1. ScSeF (P63/mmc): AM05 C13 54.35 GPa, C33 166.8 GPa, C44 65.39 GPa, ν<sub>H</sub> 0.279, speed of sound (longitudinal, polycrystalline) 5.903 km/s, v<sub>t</sub> (polycrystal) 3.271 km/s
2. rhombohedral Rb<sub>4</sub>HgP<sub>2</sub> (#166): HSE06 C13 7.32 GPa, C33 37.64 GPa, C44 5.14 GPa, ν<sub>H</sub> 0.292, speed of sound (longitudinal, polycrystalline) 2.683 km/s, v<sub>t</sub> (polycrystal) 1.454 km/s
3. hexagonal VRuNi (#187): HSE06 C13 170.2 GPa, C33 513.7 GPa, C44 45.53 GPa, ν<sub>H</sub> 0.348, speed of sound (longitudinal, polycrystalline) 6.371 km/s, v<sub>t</sub> (polycrystal) 3.075 km/s